Calculated properties

Crystal & Space group & Functional & Remark & Result \\
\hline
Ni3GeSi5 & Imm2 & r2SCAN & - & total magnetic moment per formula unit 0.00 μB \\
Nb-Rh-Zn-Ga compound Nb2Rh4ZnGa & P4/mmm & r2SCAN & - & magnetic moment per formula unit 0.00 μB \\
YMn2GeSi & I4mm & PBEsol & other calculations of this phase find no net moment & total spin moment per formula unit 3.56 μB \\
Li2NiSiO4 & Fmm2 & MS2 & - & net magnetic moment 0.00 μB per formula unit \\
MnRu2O6 & P-31m & HSE06 & the magnetic order is undecided & net moment 1.00 μB/formula unit \\
BS & R3m & optB86b-vdW & - & magnetic moment 0.00 μB/formula unit \\
Ni-Pd-Cu compound NiPd3Cu2 & Cmmm & PBEsol & - & magnetic moment 1.25 μB/formula unit \\
ScPd4Al3 & R-3m & r2SCAN & - & net magnetic moment 0.00 μB per formula unit \\
Na2Li4MnO5 (sodium lithium manganese oxide) & I4mm & PBE+U & another spin order may be lower & total spin moment per formula unit 3.0 μB \\
Cs2Al7Sb5 (cesium aluminum antimonide) & P-4m2 & HSE06 & - & total magnetic moment 0.00 μB per formula unit \\
Fe-Rh-Pt compound FeRh2Pt9 & P4/mmm & r2SCAN & - & magnetic moment 0.00 μB per formula unit \\
Ti2CO & R-3m & r2SCAN & - & total magnetic moment 0.00 μB per formula unit \\
Co2FeSe4 & Cm & r2SCAN & - & total magnetic moment 0.00 μB per formula unit \\
SrCrNiP2 (strontium chromium nickel phosphide) & I-4m2 & r2SCAN & - & magnetic moment 1.99 μB per formula unit \\
Sc6SeS5 & C2/m & r2SCAN & - & net moment 0.00 μB/formula unit \\
VZr2S3Se3 & P3m1 & PBEsol & another spin order may be lower & total spin moment per formula unit 1.06 μB \\